First-principles data

Ga3NP2 [I-4m2], neutral P vacancy, 30-atom cell, from the pure elements by DFT-PBEsol → formation enthalpy 2.1 eV
Y4IrSe2S [Imma] by DFT (r2SCAN) → Y 4d partial density of states at the Fermi level per eV per Y atom 0.91, Ir 5d partial density of states at the Fermi level per eV per Ir atom 0.22, Se 4p partial density of states at the Fermi level per eV per Se atom 0.096, S 3p partial density of states at the Fermi level per eV per S atom 0.075